hybrid DFT (HSE06) predicts that K4SeSCO3 (space group No. 156) has a calculated bandgap energy of 3.0 eV.
DFT (r2SCAN) gives Ni3LaGe2 (space group No. 194) a La 5d orbital occupancy per atom of 2.2, a band center ε_5d − EF of occupied La states of -2.42 eV, a La 4f orbital occupancy per atom of 0.2, a band center ε_4f − EF of occupied La states of -1.72 eV, a Ni 3d orbital occupancy per atom of 8.9 and a band center ε_3d − EF of occupied Ni states of -1.96 eV.
r²SCAN+rVV10 gives MnAg2GeTe4 (space group No. 121) a magnitude of the Mn spin magnetic moment with spin-orbit coupling of 4.35 μB.
DFT (r2SCAN) gives HfTaMn4 (space group P-6m2) a net magnetic moment μ of 0.0 Bohr magnetons per atom.
DFT (r2SCAN) predicts that TlPbAs3S6 (space group Fdd2) has an electron density-of-states effective mass of 3.1 m_e, a CB effective density of states at 300 K of 1.4e+20 per cm³, a splitting between the lowest and second-lowest conduction bands of 0.00 eV, a valence-band hole effective mass of 4.3 m_e, a hole DOS effective mass of 6.1 m_e and an effective density of states at the valence band edge at 300 K of 3.8e+20 per cm³.
DFT (r2SCAN) gives a substitutional phosphorus impurity at the sulfur site in Lu2S2Te (space group No. 71) (substitution level 1/10) a total magnetic moment per cell of 1 μB and a largest single-site spin moment (m_max) of 0.414 μB.
DFT (r2SCAN) predicts that CuCaGe2O6 (space group No. 14) has an elastic modulus c46 of -7.4 GPa.
hybrid DFT (HSE06) gives Li2ZrTeO6 (space group R3) a calculated minimum direct energy gap of 5.34 eV, a calculated band gap including spin-orbit coupling of 4.99 eV, a mass density of 5.12 g/cc and a formation energy ΔEcp relative to the most competing phases of 1 meV atom⁻¹. As measured, it has a band gap of 4.06 eV.
DFT (r2SCAN) predicts that substitutional As on the P site at the In0.5Al0.5P/In0.5Ga0.5P(001) interface (1.55×10¹⁴ cm⁻²) has a site energy when replacing phosphorus in the interior of In0.5Ga0.5P, with the main interface site taken as zero of 0.00 eV, an energy at the P site in the seventh atomic layer of In0.5Ga0.5P relative to the main interface site of 0.00 eV, an energy of the impurity replacing P in the third atomic layer of In0.5Ga0.5P with respect to the main interface site of 0.00 eV, an E(P site, 1st atomic layer of In0.5Ga0.5P) − E(main interface site) of 0.03 eV, a substitutional impurity energy on the phosphorus site in the second atomic plane of In0.5Al0.5P, referenced to the principal interface site of 0.05 eV and a site energy when replacing phosphorus in the interior of In0.5Al0.5P, with the main interface site taken as zero of 0.05 eV.
HISS+SOC gives HfSeHBr (space group No. 160) a calculated bandgap energy of 2.8 eV.
r²SCAN with HSE06 band edges predicts that a substitutional fluorine impurity at the sulfur site in InMg2CuS4 (space group No. 121) has a ZPL (h⁺ capture at q = 0) of 1.48 eV, a lattice relaxation energy for hole capture by the 0 charge state of 0.61 eV, an average phonon energy for hole capture in charge state 0 of 22 meV, a Huang–Rhys factor (lower bound) for hole capture in the 0 charge state of 28.5, a ΔEb (classical, nonradiative hole capture, q = 0) of 0.30 eV and a peak emission energy Eem for hole capture at charge 0 (if radiative) of 0.86 eV.
DFT (r2SCAN) gives Y2Ni3Ga6 (space group P-62m) a cell volume per atom of 17 Å³/atom.
DFT (r2SCAN) predicts that BaIrSi2 (space group C2221) has a mean Bader effective charge QB of Ba of 1.20 e, a mean Bader effective charge QB of Ir of -1.79 e and a mean Bader effective charge QB of Si of 0.29 e.
hybrid DFT (HSE06) gives interstitial Mo in B-Ta2O5 (space group C2/c) a (+6/+5) level relative to the valence band maximum of 1.78 eV, a (+6/+5) level's depth below the conduction band minimum of 2.92 eV, a (+3/+2) level relative to the valence band maximum of 3.40 eV, a (+3/+2) level's depth below the conduction band minimum of 1.30 eV, a (+2/+1) level relative to the valence band maximum of 3.41 eV and a (+2/+1) level's depth below the conduction band minimum of 1.29 eV.
DFT (r2SCAN) predicts that AuPt2Ca5 (space group No. 140) has a NN Pt–Pt separation of 2.76 angstrom, a Ca–Pt nearest-neighbor distance of 2.94 angstrom and a Ca–Au nearest-neighbor distance of 3.27 angstrom.
anisotropic Eliashberg theory in r²SCAN predicts that Al6Zn3Ca2 (space group No. 189) has an anisotropic Eliashberg Tc with the r2SCAN functional (incl. SOC correction, if any) of 0.0 K.